DFT results

Q: What does DFT (r2SCAN) give for BaZrF6 (P21/c)?
A: The elastic constant (C11) is 71.3 GPa, the elastic constant (C12) is 41.1 GPa, the elastic constant (C13) is 41.5 GPa, the elastic constant (C22) is 61.0 GPa, the elastic constant (C23) is 51.2 GPa and the elastic constant (C33) is 86.5 GPa.

Q: What does r²SCAN+rVV10 and r²SCAN give for In2Mg3Se6 (R3)?
A: The elastic constant (C15) is -0.1 GPa.

Task: estimate the DFT (r2SCAN) result for AuSrF6 (P-1).
Answer: elastic constant (C45) 0.2 GPa, elastic constant (C46) -5.7 GPa and elastic constant (C56) 15.4 GPa

Q: What does DFT (r2SCAN) give for Ga4SiO8 (C2/m)?
A: The elastic constant (C11) is 218 GPa, the elastic constant (C12) is 132 GPa, the elastic constant (C13) is 133 GPa, the elastic constant (C22) is 413 GPa, the elastic constant (C23) is 118 GPa and the elastic constant (C33) is 359 GPa.

Q: What does DFT (r2SCAN) give for Pd2BaAsP (I4/mmm)?
A: The elastic constant (C11) is 141 GPa, the elastic constant (C12) is 52.8 GPa, the elastic constant (C13) is 42.8 GPa, the elastic constant (C33) is 106 GPa, the elastic constant (C44) is 46.4 GPa and the elastic constant (C66) is 30.2 GPa.

Task: estimate the DFT (r2SCAN) result for Pd3TiHf2 (Cmmm).
Answer: elastic constant (C44) 47.8 GPa, elastic constant (C55) 51.3 GPa and elastic constant (C66) 10.5 GPa

Task: estimate the r²SCAN+U result for VHfO4 (C2/m).
Answer: elastic constant (C44) 43.0 GPa, elastic constant (C55) 41.3 GPa, elastic constant (C66) 32.7 GPa, elastic constant (C15) -6.4 GPa, elastic constant (C25) -20.9 GPa and elastic constant (C35) -26.5 GPa

Task: estimate the r²SCAN+rVV10 result for Bi3LaS6 (P2_1/m).
Answer: elastic constant (C11) 88.2 GPa, elastic constant (C12) 36.1 GPa, elastic constant (C13) 30.6 GPa, elastic constant (C22) 101 GPa, elastic constant (C23) 27.3 GPa and elastic constant (C33) 61.5 GPa

Q: What does DFT (r2SCAN) give for Pt2Sc (I4_1/amd)?
A: The elastic constant (C11) is 282 GPa, the elastic constant (C12) is 156 GPa, the elastic constant (C13) is 137 GPa, the elastic constant (C33) is 271 GPa, the elastic constant (C44) is 86.7 GPa and the elastic constant (C66) is 115 GPa.

Q: What does r²SCAN+rVV10 give for GaSiTe3 (P-31m)?
A: The elastic constant (C11) is 92.2 GPa, the elastic constant (C12) is 33.3 GPa, the elastic constant (C13) is 8.9 GPa, the elastic constant (C33) is 30.3 GPa, the elastic constant (C44) is 7.6 GPa and the elastic constant (C15) is 0.3 GPa.

Q: What does DFT (r2SCAN) give for La2SiO5 (C2/c)?
A: The elastic constant (C11) is 119 GPa, the elastic constant (C12) is 34.0 GPa, the elastic constant (C13) is 62.7 GPa, the elastic constant (C22) is 123 GPa, the elastic constant (C23) is 28.6 GPa and the elastic constant (C33) is 185 GPa.

Task: estimate the DFT (r2SCAN) result for GaSiP3 (Pnma).
Answer: elastic constant (C11) 179 GPa, elastic constant (C12) 47.6 GPa, elastic constant (C13) 57.8 GPa, elastic constant (C22) 195 GPa, elastic constant (C23) 30.6 GPa and elastic constant (C33) 106 GPa